Computed values

1. orthorhombic Cd2 O5 Si1 in Imm2: r²SCAN volume of the unit cell (Z = 4) 532.8 Å³, volume per atom 16.65 Å³
2. Ru4Ge3C in R3: revTPSS volume of the conventional unit cell (hexagonal axes) 319.0 Å³, number of atoms in the cell 24
3. monoclinic Mo1 Si8 Ti3 in P2/m: PBE conventional cell volume (12 atoms) 169.7 Å³
4. hexagonal Cu1 S2 Ta1 in P6<sub>3</sub>mc: r²SCAN+rVV10 unit cell volume (8 atoms) 128.2 Å³
5. tetragonal Cu2 Mo1 Pt3 in P4/mmm: HSE06 unit cell volume 84.16 Å³, number of atoms in the cell 6
6. tetragonal Bi1 Nd2 O2 in I4/mmm: SevenNet-0 (machine-learned potential) conventional cell volume (Z = 2) 228.4 Å³, volume per atom 22.84 Å³
7. orthorhombic Lu1 N2 O1 Ta1 in Pmc2<sub>1</sub>: PET-OMat-S (machine-learned potential) unit cell volume 126.0 Å³, number of atoms in the cell 10
8. LaPd2Au in Pmma: r²SCAN unit cell volume (8 atoms) 164.7 Å³
9. tetragonal Ge5 Hf1 N8 in I-4: PBEsol unit-cell volume (28 atoms) 334.3 Å³, volume per atom 11.94 Å³
10. trigonal As2 Cd1 La1 Li1 in P3m1: HSE06 volume of the unit cell (Z = 1) 119.8 Å³
11. hexagonal ordered Na<sub>0.5</sub>Li<sub>0.5</sub>O in P-6m2: MACE-MPA-0+D3(BJ) (machine-learned potential) unit-cell volume 45.60 Å³, number of atoms in the cell 4, volume per atom 11.40 Å³
12. tetragonal Au2 Ba1 Y1 in P4/mmm: LAK unit cell volume (4 atoms) 114.9 Å³